Computed values

HSE06 hybrid DFT run on cesium neodymium samarium telluride (Cs₃NdSm₂Te₆) in C2/m (remark: 4f levels left out) finished: computed minimum direct energy gap = 2.44 eV, computed band-gap energy (incl. SOC) = 1.58 eV, computed lowest direct bandgap including spin-orbit interaction = 2.31 eV
r²SCAN+U run on CaCoPoO5 in C2/c finished: atomic volume = 14.0 Å³ per atom
GGA-PBEsol run on intermetallic KBaGa in P3̄m1 finished: density = 2.89 g/cm3, ΔE vs. competing phases = 15 meV/atom, total DOS at the Fermi energy = 0.75 per eV per atom
r2SCAN meta-GGA run on intermetallic Mg₃Rh₄Al in P4/mmm (remark: metallic, and in good metals electrons carry most of the heat) finished: carrier thermal conductivity at 300 K according to the Wiedemann–Franz law = 150 W m⁻¹ K⁻¹, Pugh ratio (K/G) = 1.85, compressional wave velocity = 5.80 km s⁻¹, transverse wave speed cT = 3.25 km s⁻¹, mean sound speed = 3.62 km s⁻¹, Debye characteristic temperature = 444 K, glass limit of κ_lat = 1.2 W m⁻¹ K⁻¹